First-principles data

AlInCu2Se2S2 (space group C2), electrons by r²SCAN + SOC (remark: The undoped crystal's own electrons and holes change the coefficient by 10 μV/K or more up to 10¹⁸ per cm³ at 900 K, and the second set's often at heavier doping and lower temperature too. Those values hang on the gap, and on giving electrons and holes the same relaxation time. r2SCAN usually makes a gap too narrow. HSE06 gives these bands a gap of 1.71 eV) -> Seebeck coefficient at 600 K (doping 1e+18 per cm³) -351 μV/K, Seebeck coefficient at 600 K (doping 1e+19 per cm³) -170 μV/K, Seebeck coefficient at 600 K (doping 1e+20 per cm³) -58 μV/K
(001)-oriented stannite-type HgCu2SiTe4 surface by r²SCAN+rVV10 -> surface energy 0.45 J/m2
CaNa2Ge (space group Pmmn) by r2SCAN -> nearest neighbours (Na–Na) 2.91 Å, nearest neighbours (Ca–Ge) 3.15 Å
K3Mn2SnCl9 (space group P-3m1) by r²SCAN+U+rVV10 -> nearest neighbours (Mn–Cl) 2.48 Å, nearest neighbours (Sn–Cl) 2.75 Å, nearest neighbours (K–Cl) 3.38 Å
GaZn2Ag2 (space group P4/mbm) by r2SCAN -> states at the Fermi level per eV per atom of its element (Ag 4d) 0.033, states at the Fermi level per eV per atom of its element (Zn 3d) 0.005, states at the Fermi level per eV per atom of its element (Ga 4s) 0.080, states at the Fermi level per eV per atom of its element (Ga 4p) 0.36
BiSbTe3 (space group R3m), electrons by r²SCAN + SOC (remark: The undoped crystal's own electrons and holes change the coefficient by 10 μV/K or more up to 10¹⁹ per cm³ at 300 K, up to 10¹⁹ at 600 K and up to 10²⁰ at 900 K, and the second set's often at heavier doping and lower temperature too. Those values, of which some even have their sign reversed, hang on the gap, and on giving electrons and holes the same relaxation time. r2SCAN usually makes a gap too narrow. HSE06 gives these bands a gap of 0.06 eV) -> highest power factor over relaxation time (with a coefficient of at least 100 microvolt per K, 600 K) 10 ×10¹⁰ W/(m K² s)
BaAu2S2 (space group I41/amd), holes by r²SCAN + SOC -> Seebeck coefficient at 300 K (doping 1e+18 per cm³) 592 μV/K, Seebeck coefficient at 300 K (doping 1e+19 per cm³) 395 μV/K, Seebeck coefficient at 300 K (doping 1e+20 per cm³) 208 μV/K, Seebeck coefficient at 300 K (doping 1e+21 per cm³) 53 μV/K
alpha-Ta3Ge by r2SCAN -> bulk modulus 211 GPa
AgAl3As2Te2 (space group P-4m2), F on Te's site, in the growth that favours it most by r²SCAN+rVV10 with HSE06 band edges -> formation energy with Fermi level at valence band top (charge +1) 1.31 eV, formation energy with Fermi level at valence band top (charge -1) 2.26 eV
Th (space group Fm-3m) by r2SCAN -> nearest neighbours (Th–Th) 3.56 Å
AlAuTe2 (space group Ibam) by r²SCAN+rVV10 -> formation energy -0.34 eV/atom
Be2Si2As3P (space group C2) by r2SCAN -> largest Pockels coefficient 1.00 pm/V, largest n3r 29.2 pm/V, largest n3r over the permittivity along the field 2.79 pm/V
Ba(N3)2 (space group P21/m) by r2SCAN -> nearest neighbours (N–N) 1.16 Å, nearest neighbours (Ba–N) 2.89 Å
C11H16N6O6 (space group P-1) by r²SCAN+rVV10 -> distance to the next valence band 0.00 eV
Na3V3O8 (space group C2/m) by r²SCAN+U shifted to the HSE06 gap -> refractive index at long wavelengths 1.97, electronic permittivity 3.86, refractive index at 589 nm 2.04, birefringence at long wavelengths 0.020, birefringence at 589 nm 0.035, Abbe number 18
SnZrPo (space group P4/nmm) by r²SCAN+rVV10 -> formation energy -0.64 eV/atom
In2Au5Cu (space group Pbam) by r2SCAN -> field gradient Vzz (Cu) 2.05 ×10²¹ V/m², field gradient's asymmetry (Cu) 0.04, quadrupole coupling size (Cu) 10.9 MHz, highest NQR line (Cu) 5.45 MHz, field gradient Vzz (In) 2.75 ×10²¹ V/m², field gradient's asymmetry (In) 0.44
CdSrO2 (space group I41/amd) by r2SCAN -> formation energy -2.11 eV/atom
ThOI2 (space group R3m), sheet, 1 layer by rVV10 -> cleavage energy 0.33 J/m2
AlBa2Ge3 (space group Fmmm) by r2SCAN -> colour CIELAB (L*) 70, colour CIELAB (a*) -8, colour CIELAB (b*) 1, colour CIELAB (C*) 8
ThP7 (space group P212121) by r2SCAN -> nearest neighbours (P–P) 2.19 Å, nearest neighbours (Th–P) 2.96 Å
InBa2O3Cl (space group P4/nmm) by r2SCAN -> energy above hull 0.0 meV/atom, cohesive energy 4.91 eV/atom, density 5.80 g/cm³
antiperovskite TlSc3C, electrons by r²SCAN + SOC (remark: The undoped crystal's own electrons and holes change the coefficient by 10 μV/K or more up to 10²⁰ per cm³ at 300 K, up to 10²⁰ at 600 K and up to 10²¹ at 900 K, and the second set's often at heavier doping and lower temperature too. Those values, of which some even have their sign reversed, hang on the overlap, and on giving electrons and holes the same relaxation time. r2SCAN can close a real gap. HSE06 gives these bands no gap) -> Seebeck coefficient at 300 K (doping 1e+18 per cm³) -34 μV/K, Seebeck coefficient at 300 K (doping 1e+19 per cm³) -41 μV/K, Seebeck coefficient at 300 K (doping 1e+20 per cm³) -79 μV/K, Seebeck coefficient at 300 K (doping 1e+21 per cm³) -61 μV/K
BaMnS3 (space group P63/mmc) by r²SCAN shifted to the HSE06 gap -> refractive index at long wavelengths 3.09, electronic permittivity 9.55, refractive index at 589 nm 3.68, birefringence at long wavelengths 0.314, birefringence at 589 nm 0.885, onset of direct absorption at 1 per μm 1.23 eV